Calculated properties

We ran r²SCAN, harmonic on hexagonal Zr2CdN (P63/mmc) and found that its upper edge divided by lower edge of the lowest-frequency gap in the r2SCAN phonon spectrum (set to 1 without a gap) is 1.73, its zero-point energy (r2SCAN) is 43.3 meV atom⁻¹ and its vib. entropy (298 K, r2SCAN) is 116.0 J/(mol K).
We ran DFT (r2SCAN) on MgRh3Ga2 (P6/mmm) and found that its E above hull is 387 meV atom⁻¹, its cohesive energy per atom is 4.34 eV per atom, its density of states at the Fermi level is 0.58 per eV per atom, its band-structure Sommerfeld coefficient γ_band is 8.16 mJ/(mol K²) and its density is 7.94 g/cc.
When a (100) thin film of V3Ga2 (about 10 Å thick, with Zn for the outermost Ga) is calculated with PBEsol+DMFT, the electronic specific-heat coefficient γ is 20.080 mJ/(mol K²).
We ran PBEsol+DMFT on hexagonal Fe3Sn (-2.4% biaxial strain in the (0001) plane) and found that its electronic specific-heat coefficient γ is 151.64 mJ/(mol K²).
We ran DFT (r2SCAN) on T′-praseodymium cuprate (Pr2CuO4) and found that its vibrational entropy at 50 K is 10.5 J/(mol K), its vibrational entropy at 100 K is 41.3 J/(mol K), its vibrational entropy at 200 K is 107.8 J/(mol K), its vibrational entropy at 298 K is 161.7 J/(mol K), its vibrational entropy at 600 K is 272.3 J/(mol K) and its vibrational entropy at 1000 K is 359.1 J/(mol K).
We ran PET-OMAD-S (machine-learned potential) on SrMg2P2 (P-3m1) and found that its entropy at 298.15 K is 138.30 J/(mol K).
We ran DFT (r2SCAN) on orthorhombic Ba2SiN2 (Cmce) and found that its isochoric heat capacity CV at T = 50 K is 37.0 J/(mol K), its isochoric heat capacity CV at T = 100 K is 68.5 J/(mol K), its isochoric heat capacity CV at T = 200 K is 94.5 J/(mol K), its isochoric heat capacity CV at T = 298 K is 106.0 J/(mol K), its isochoric heat capacity CV at T = 600 K is 118.5 J/(mol K) and its isochoric heat capacity CV at T = 1000 K is 122.5 J/(mol K).
When monoclinic V3Co7 (C2/m) is calculated with PBEsol+DMFT, the electronic specific-heat coefficient γ is 33.05 mJ/(mol K²).